Computed values

* Ge₅Te₄S (space group Imm2, No. 44): r2SCAN + SOC (remark: The undoped crystal's own electrons and holes change the coefficient by 10 μV/K or more up to 10¹⁹ per cm³ at 600 K and up to 10¹⁹ at 900 K, and the second set's often at heavier doping and lower temperature too. Those values hang on the gap, and on giving electrons and holes the same relaxation time. r2SCAN usually makes a gap too narrow. HSE06 gives these bands a gap of 0.47 eV) conductivity-to-relaxation-time ratio (undoped, a direction, 300 K) 0.020 ×10¹⁸ per Ω m s, conductivity-to-relaxation-time ratio (undoped, a direction, 600 K) 0.78 ×10¹⁸ per Ω m s, conductivity-to-relaxation-time ratio (undoped, a direction, 900 K) 3.3 ×10¹⁸ per Ω m s, undoped electrical conductivity over relaxation time along the b axis at 300 K 0.0046 ×10¹⁸ per Ω m s, undoped electrical conductivity over relaxation time along the b axis at 600 K 0.24 ×10¹⁸ per Ω m s, undoped electrical conductivity over relaxation time along the b axis at 900 K 1.9 ×10¹⁸ per Ω m s
* zirconium vanadium arsenide (ZrVAs) (space group I4/mmm, No. 139): r2SCAN resistivity × MFP, worst axis 22.3 ×10⁻¹⁶ Ω m²
* IrCoGe4 (space group P4/mmm): vdW-DF3-opt2 electronic density of states near the Fermi level (within about 0.4 eV) 0.453 states/eV per atom
* HgTeCl (space group C2/m): r2SCAN+rVV10 convex hull distance ΔE_hull 48 meV/atom, crystal binding energy relative to isolated atoms 2.02 eV atom⁻¹, density 6.49 g/cm^3, E_form (SOC) -0.497 eV atom⁻¹
* hafnium vanadium oxide (HfVO₄) (space group C2/m, No. 12), under biaxial strain of +2.4% in the (001) plane: r2SCAN net spin moment 0.17 Bohr magnetons per atom
* VWSe₂S₂ (space group P6̄m2, No. 187), temp. 300 K: r2SCAN+rVV10 lattice thermal conductivity κL 56 W/m·K, isotopically pure lattice thermal conductivity 65 W/m·K, κL at 100 nm grain size 20 W/m·K, thermal diffusivity due to phonons 29 mm²/s, isochoric heat capacity per unit volume 1.90 MJ/(m³ K), heat-capacity-weighted anharmonic phonon linewidth as a percentage of frequency 0.46
* In_Si at the NiSi₂(110)/Si(110) interface, 0.8×10¹⁴ atoms/cm²: r2SCAN (remark: an idealized interface; this method failed its lab check) segregation energy from bulk Si -1.06 eV, energy of segregation to the interface from within NiSi₂ -0.24 eV, electron Schottky barrier height shift, doped minus undoped 0.02 eV
* PtCrTe2 (space group C2/m): r2SCAN (remark: the magnetic order is undecided) net spin moment 0.98 Bohr magnetons per atom
* magnesium silicide (Mg₂Si) (space group Pnma, No. 62): r2SCAN + SOC (remark: The undoped crystal's own electrons and holes change the coefficient by 10 μV/K or more up to 10²¹ per cm³ at 300 K, up to 10²¹ at 600 K and up to 10²¹ at 900 K, and the second set's often at heavier doping and lower temperature too. Those values hang on the overlap, and on giving electrons and holes the same relaxation time. r2SCAN can close a real gap) Sc (undoped, 300 K) 5 uV/K, Sc (undoped, 600 K) 1 uV/K, Sc (undoped, 900 K) -4 uV/K
* intermetallic Zr₂IrCo₃ (space group R3̄m, No. 166): r2SCAN lattice parameter a 4.888 Å, unit cell dimension c 12.38 Å, density 10.72 g/cm^3, average nearest-neighbor distance 2.596 Å
* intermetallic TaCoPt₂Al₄ (space group P4/mmm, No. 123), lattice parameters set to TaCoNi₂Al₄ values: r2SCAN electronic density of states near the Fermi level (within about 0.2 eV) 0.330 states/eV per atom, spin polarization near EF 0.08 %, maximum atom-resolved spin moment 0.846 Bohr magnetons
* intermetallic HfZrAg (space group P4/nmm, No. 129), neutral zirconium monovacancy, periodic cell with 24 atoms: HSE06 electronic density of states near the Fermi level (within about 0.4 eV) 0.753 states/eV per atom
* GaPo (space group P-6m2): r2SCAN+rVV10 Ga–Ga nearest-neighbor distance 2.43 Å, distance between the nearest gallium and polonium atoms 2.76 Å
* Na2Pd3O4 (space group Immm): MACE-MPA-0 (machine-learned potential) lowest zone-center optical phonon frequency (negative if imaginary) 76.98 1/cm
* rubidium copper ruthenium chloride (RbCuRuCl₆) (space group C2, No. 5): r2SCAN+rVV10 valence band effective density of states Nv at 300 K 6.3e+20 cm^-3, energy separation to the next valence band of the same spin 0.02 eV, energy separation between the spin-up and spin-down valence-band maxima 0.30 eV
* intermetallic CaCu₄Zn₄ (space group I4/m, No. 87): r2SCAN imaginary dielectric function ε2 (interband only) at 3 eV 6.1, imaginary dielectric function ε2 (interband only) at 5 eV 5.0
* intermetallic Sr₅Sn₂ (space group C2/c, No. 15): r2SCAN mean Bader atomic volume of strontium 27.5 Å3, mean Bader atomic volume of tin 70.9 Å3
* sodium barium niobium oxide (Na₂BaNb₂O₇) (space group Imm2, No. 44): r2SCAN theoretical bandgap energy 2.87 eV
* intermetallic ZrCo₂Ni₄ (space group I4/mmm, No. 139): r2SCAN net spin moment 0.67 Bohr magnetons per atom
* AgGaOS (space group P2₁/c, No. 14): r2SCAN + SOC (remark: The undoped crystal's own electrons and holes change the coefficient by 10 μV/K or more up to 10¹⁸ per cm³ at 900 K, and the second set's often at heavier doping and lower temperature too. Those values hang on the gap, and on giving electrons and holes the same relaxation time. r2SCAN usually makes a gap too narrow. HSE06 gives these bands a gap of 1.91 eV) intrinsic thermopower at 900 K with a scattering rate proportional to the density of states -666 uV/K
* Ba2HfSeS3 (space group Immm): r2SCAN+rVV10 distance between the nearest hafnium and sulfur atoms 2.46 Å, distance between the nearest hafnium and selenium atoms 2.56 Å, distance between the nearest barium and sulfur atoms 3.05 Å
* C₁₂H₁₆S₂ (space group Pc, No. 7): HSE06 theoretical direct gap Eg^dir 4.60 eV, theoretical SOC-corrected band gap 4.60 eV
* intermetallic Mn₂TiGa (space group Fm3̄m, No. 225): r2SCAN atomic volume 14.2 A^3/atom
* C₁₄H₁₀CuI₂O₅ (space group P1̄, No. 2): r2SCAN+rVV10 absolute value of the spin moment μS at the Cu site (SOC included) 0.67 Bohr magnetons